Calculated properties

crystal & symmetry & system & theory & remark & result & expt. \\
\hline
MgFe2O4 & Imma & (001) surface, ending in half a plane of Fe2O4 over Fe & r2SCAN+U & - & moment within spheres of topmost atoms (Fe) 3.49 μB & - \\
pseudobrookite-type cobalt dititanate & - & - & r2SCAN+U & - & formation energy -2.81 eV/atom & - \\
Ta$_{2}$CAs & P6$_{3}$/mmc & - & r2SCAN meta-GGA & - & states at the Fermi level 0.28 per eV per atom & - \\
CsNiP$_{3}$O$_{9}$ & R3 & - & r2SCAN+U & - & mean spins with what they induce (Ni) 2 μB & - \\
Sr$_{3}$GeO$_{5}$ & P4/ncc & point defect $\mathrm{Sr_{i}}$ & r2SCAN with HSE06 band edges & further charges may be stable & zero phonon line (hole capture at charge 0) 2.99 eV; relaxation energy (hole capture at charge 0) 1.36 eV; mean phonon energy (hole capture at charge 0) 51 meV; classical barrier to nonradiative capture (hole capture at charge 0) 0.49 eV; emission peak if radiative (hole capture at charge 0) 1.63 eV & - \\
aluminium oxychloride & Pmmn & - & r2SCAN+rVV10 & - & rms displacement at 298 K (Al, a) 0.067 Å; rms displacement at 298 K (Al, b) 0.062 Å; rms displacement at 298 K (Al, c) 0.096 Å; rms displacement at 298 K (O, a) 0.072 Å; rms displacement at 298 K (O, b) 0.060 Å; rms displacement at 298 K (O, c) 0.097 Å & - \\
LiGe$_{6}$(BF$_{4}$)N$_{6}$F$_{6}$ & P2$_{1}$ & - & DD-RSH-CAM with spin-orbit coupling & - & computed excess of the least direct gap over the band gap by DD-RSH-CAM 0.01 eV & - \\
amorphous La$_{0.6}$Ca$_{0.4}$O$_{1.3}$/4H-SiC stack & - & - & dielectric-dependent PBE0 & a learned potential made the glass & computed insulator gap 4.98 eV & - \\
γ-indium monoselenide & R3m & at a pressure of 1.5 GPa & DFT-LDA & - & volume 26.7 Å³/atom & - \\
strontium lead titanium oxide (SrPbTi$_{2}$O$_{6}$) & Pmm2 & - & LC-ωPBE & - & computed band gap 8.41 eV & Pb0.5Sr0.5TiO3 (alloy): optical gap = 3.55 eV (film) \\
iridium palladium germanide (IrPd$_{3}$Ge$_{2}$) & Ibam & - & r2SCAN meta-GGA & - & electrons per atom (filled shells, Ge 4p) 2.7; band centre from the Fermi level (filled shells, Ge 4p) -4.04 eV & - \\
Ca6ZrSe8 & Fm-3m & (210) surface, ending in Se over Ca4Se2, from the bulk band edges & HSE06 hybrid DFT & - & surface electron affinity 2.84 eV & - \\